LAK gives Pt2NCl (#115) a cell volume V of 66.06 Å³ and a number of formula units Z of 1.

MACE-MPA-0 (machine-learned potential) predicts that Ge3Si3N8 (C2) has a cell volume V of 300.2 Å³ and a number of formula units Z of 2.